Simulation summary

GdRu2Si in Cmcm, (100) surface by DFT (r2SCAN) => workfunction 3.88 eV
monoclinic Sr2Ga in C2/m, (201) facet by r²SCAN+rVV10 => workfunction 2.45 eV
orthorhombic TaRhP in Pnma, (001) facet, top layer Ta, then P by DFT (r2SCAN) => workfunction 4.36 eV
tetragonal Cu8Se in I4/mmm, (100) facet, film 15.6 angstroms in thickness by DFT-LDA (remark: doubtful: the cells may differ in a second way, such as a distortion that only some of them made, so their differences needn't come from the stated change) => workfunction 5.10 eV
Li2NiGe2 in I41/amd, (001) surface, no spin by DFT (r2SCAN) => workfunction 3.09 eV
Ag2Cu7 in I4/mmm, (110) surface, 7.7 Å film by hybrid DFT (HSE06) => workfunction 4.33 eV
tetragonal La2Rh2Cd in P4/mbm, (001) facet by DFT-LDA => workfunction 2.47 eV
monoclinic WMo2S3Te3 in Cm, free-standing 2D crystal, 2-layer by r²SCAN+rVV10 (remark: doubtful) => workfunction 5.97 eV
monoclinic Y3Sc7 in C2/m, (010) facet, film 4.7 angstroms in thickness by r²SCAN+rVV10 => workfunction 2.79 eV
PrCu2Ge2 in I4/mmm, (102) surface by DFT (r2SCAN) => workfunction 3.47 eV
Y3Co2Ge4 in C2/m, (100) surface, ending in Ge over Y by DFT (r2SCAN) => workfunction 3.50 eV
spinel MnTi2O4, (100) facet by DFT (r2SCAN) => workfunction 3.46 eV